formula & symmetry & theory & refractive index & birefringence \\
\hline
Pa$_{3}$ScN$_{6}$ & R$\bar{3}$ & r²SCAN, of the electrons alone, at long wavelengths & 3.005 & 0.128 \\